Computed values

We ran r2SCANh on Rb2Cu2TiS4 (space group P42/mcm) and found that its computed smallest valence-to-conduction band separation at the same k-point is 2.85 eV. We ran r2SCAN on YbNi2Si2 (space group I4/mmm, #139) and found that its volume is 14.7 A^3/atom. When Mg3Ga2Sn2 (space group C2/m, #12) is calculated with r2SCAN, the density of states at the Fermi level is 0.29 per eV per atom. When V3S2 (space group I4/mmm, #139) is calculated with r2SCAN+rVV10, the Re ε_r at 633 nm wavelength is 2.9 and the imaginary dielectric function ε_2(633 nm) is 15. When the (111) surface of Cu3VSe4 (space group P-43m) (ending in V over 3 Se, from the bulk band edges) is calculated with r2SCAN, the surface EA is 3.44 eV. When La5Sn2Ge (space group Pbam, #55) is calculated with r2SCAN, the maximum ρλ over the transport axes is 98.9 ×10⁻¹⁶ Ω m² and the spin polarization P of the electric current is 28 %. We ran r2SCAN on 4H-ZnSe (space group P63mc, #186) and found that its mean vibrational wavenumber of the Zn sublattice is 147 cm⁻¹ and its mean vibrational wavenumber of the Se sublattice is 160 cm⁻¹. We ran r2SCAN+rVV10 on tetragonal zinc tin arsenide (100) grown on tetragonal Cu2ZnGeTe4 (100) and found that its W_sep is 1.53 J m-2, its shortest interfacial contact distance is 2.35 Å and its dipole-induced potential shift at the interface is -0.0263 eV.